DFT results

| Crystal | Method | Remark | Vibrational entropy at 300 K [k_B per atom] | Zero-point energy [meV/atom] |
|---|---|---|---|---|
| amorphous 64.6TiO<sub>2</sub>·31.2HfO<sub>2</sub>·4.2Ta<sub>2</sub>O<sub>5</sub> | r²SCAN+rVV10 | a learned potential made the glass | 2.20 | 72.6 |
| amorphous 60ZrO<sub>2</sub>·27SiO<sub>2</sub>·13SrO | r²SCAN+rVV10 | a learned potential made the glass | 2.20 | 76.3 |
| amorphous 84.4SiO<sub>2</sub>·15.6B<sub>2</sub>O<sub>3</sub> | r²SCAN+rVV10 | a learned potential made the glass; the cells have voids | 1.67 | 111 |
| amorphous 66ZnO·30.9GeO<sub>2</sub>·3.1In<sub>2</sub>O<sub>3</sub> | r²SCAN+rVV10 | a learned potential made the glass | 2.61 | 65.6 |
| amorphous Ge17Sb11Te72 | r²SCAN+rVV10 | a learned potential made the glass | 5.92 | 18.5 |
| amorphous 49.3Al<sub>2</sub>O<sub>3</sub>·32.8MgO·17.9ZrO<sub>2</sub> | r²SCAN+rVV10 | a learned potential made the glass | 1.76 | 84.7 |
| amorphous 57.5Bi<sub>2</sub>O<sub>3</sub>·19.5Ta<sub>2</sub>O<sub>5</sub>·23WO<sub>3</sub> | r²SCAN+rVV10 | a learned potential made the glass | 3.13 | 59.0 |
| amorphous Si65B26Al9 oxide | r²SCAN+rVV10 | a learned potential made the glass | 1.68 | 110 |
| amorphous 65SiO<sub>2</sub>·15.9Y<sub>2</sub>O<sub>3</sub>·11.5La<sub>2</sub>O<sub>3</sub>·7.6ZrO<sub>2</sub> | r²SCAN+rVV10 | a learned potential made the glass | 2.19 | 82.8 |
| a-Sb<sub>40</sub>Te<sub>10</sub>S<sub>50</sub> | r²SCAN+rVV10 | a learned potential made the glass | 4.74 | 29.3 |
| amorphous In58Ga24Mg18 oxide | r²SCAN+rVV10 | a learned potential made the glass | 2.49 | 64.4 |
| amorphous Fe62B33W5 | r2SCAN | a learned potential made the glass | 2.69 | 56.3 |